Simulation summary

crystal & space group & case & theory & remark & result \\
\hline
C$_7$H$_{14}$NNaO$_9$P$_2$ & P$\bar{1}$ & - & r2SCAN+rVV10 & - & elastic stiffness constant C$_{45}$ 1.2 GPa; elastic stiffness constant C$_{46}$ 2.0 GPa; elastic stiffness constant C$_{56}$ 2.9 GPa \\
PIO$_4$ & C2/c & - & r2SCAN & - & mean net atomic charge of P from Bader analysis 3.86 e; mean net atomic charge of I from Bader analysis 1.78 e; mean net atomic charge of O from Bader analysis -1.41 e \\
Y$_3$ZnSn$_2$ & Pnma & 119Sn nuclear gamma resonance (NGR) spectrum & r2SCAN & - & average Mössbauer isomer shift (IS) referenced to CaSnO$_3$ or SnO$_2$ 1.74 mm/s \\
CaZrN2 & R-3m & - & TM & - & average volume per atom 13.3 Å3/atom \\
barium indium oxide (Ba$_2$In$_2$O$_5$) & Pmm2 & - & r2SCAN & - & highest linear electro-optical (Pockels) coefficient 3.95 pm/V; maximum electro-optic figure of merit n³r 39.2 pm/V; maximum electro-optic figure of merit n³r/ε (ε along the field) 2.25 pm/V \\
Fr4OCl2 & I4/mmm & (100) surface, 8.7 Å film & HISS & doubtful: it includes the strain energy of another functional's geometry & γ$_{surf}$ 0.11 J/m² \\
aluminium monoselenide (AlSe) & Fm$\bar{3}$m & - & PBEsol & - & average DOS within approximately ±0.4 eV of the Fermi level 0.420 states/eV per atom; highest Γ-point phonon frequency of the simulation cell 178.2 cm^-1 \\
LaScPt$_2$Zn & I$\bar{4}$m2 & - & r2SCAN & - & ħω_p (intraband, unscreened) 3.78 eV; smallest principal Drude plasma energy ħω_p 3.49 eV; energy of the lowest-lying plasmon 11.95 eV; LSPR quality factor −ε′/ε″ (λ = 633 nm) 0.19; solar energy absorption of an opaque layer 43 %; visible light transmittance of a 10 nm film 41 % \\